DFT results

Al4BAs5 in Cm, neutral As vacancy (V_As) (site 3 of 5), 30-site supercell, all Δμ = 0 relative to the elemental phases | PBEsol (remark: doubtful: it includes the strain energy of another functional's geometry) | formation enthalpy 3.36 eV